First-principles data

Formula	Symmetry	Functional	Electronic density of states at the Fermi level N(E$_{F}$) [per eV per atom]
In$_{3}$Au$_{2}$Hf$_{3}$	P$\bar{6}$2m, #189	DFT (r2SCAN)	0.56
In$_{3}$Pd$_{12}$Ge	P4/mmm, #123	DFT (r2SCAN)	0.67
Al$_{4}$Ir$_{2}$NiLa	R$\bar{3}$m, #166	DFT (r2SCAN)	0.39
SnIn$_{2}$PdBa	I4mm, #107	DFT (r2SCAN)	0.41